Calculated properties

r2SCAN+rVV10 with HSE06 band edges gives a Ru(10-10) (P63/mmc)/C(111) (Fd-3m) stack, fit 3 (remark: this method failed a lab check: a barrier's change between two metals on one substrate) an electron barrier of 4.23 eV and a hole barrier of 1.08 eV. r2SCAN with HSE06 band edges predicts that AlGaAs2(110) contacted by HfNi2Ga (remark: this method failed its lab check) has an electron barrier of 0.72 eV and a hole barrier of 1.02 eV. r2SCAN with HSE06 band edges gives diamond(110) contacted by V2C (remark: this method failed its lab check) an electron barrier of 4.13 eV and a hole barrier of 1.17 eV. r2SCAN+rVV10 with HSE06 band edges predicts that Tl(0001) on TiO2(101) (rutile structure) has an electron barrier of 0.38 eV.